Simulation summary

We ran r²SCAN on monoclinic Ca<sub>2</sub>F<sub>7</sub>In (P2<sub>1</sub>/c) and found that its unit-cell volume is 495.2 Å³, its number of formula units Z is 4 and its volume per atom is 12.38 Å³. We ran r²SCAN on trigonal In<sub>4</sub>O<sub>7</sub>Rb<sub>2</sub> (P-31m) and found that its unit-cell volume is 203.6 Å³ and its number of formula units Z is 1. We ran r²SCAN on orthorhombic BaCuTe<sub>3</sub>Ti (Cmcm) and found that its unit-cell volume (Z = 4) is 685.7 Å³ and its volume per atom is 28.57 Å³. We ran PET-OMat-S (machine-learned potential) on RhAs2 (P21/c) and found that its unit-cell volume (12 atoms) is 214.5 Å³ and its volume per atom is 17.88 Å³.